First-principles data

At the r2SCAN with HSE06 band edges level, S on Te's site in Zn3TeS2 in Cc (in the growth that favours it most) shows a ΔH_f (E_F = E_VBM + E_g/2) of 0.09 eV.

At the r2SCAN meta-GGA level, HfZrO4 in Cmmm, orthorhombic shows a valence-band Fröhlich constant of 3.43, an E_b (hole polaron) of 298 meV, a hole polaron effective mass of 4.2 m_e and an effective longitudinal optical phonon frequency of 83 meV.

According to r2SCAN meta-GGA, ThNiSn in F-43m, cubic (remark: signs depend on the cell's orientation) has a piezoelectric strain coefficient d14 of 18.2 pC/N.

According to r2SCAN with HSE06 band edges, Sn on In's site in CuHg2InS4 in Pmn21 (in the growth that favours it most) has a ΔH_f (E_F = E_VBM + E_g/2) of -0.10 eV.